Computed values

Ru7Pb3 (space group C2/m) | r2SCAN meta-GGA | unit cell volume: 327.1 Å³ | number of atoms in the cell: 20 | volume per atom: 16.36 Å³
TiTaRu4Al2 (space group R-3m) | DFT (PBEsol) | unit cell volume (hexagonal axes): 336.6 Å³ | number of atoms in the cell: 24
Cu (space group Fm-3m) | SevenNet-0 (machine-learned potential) | unit cell volume: 47.14 Å³ | number of atoms in the cell: 4
half-Heusler LuNiSb | PET-OMat-S (machine-learned potential) | unit cell volume (12 atoms): 244.8 Å³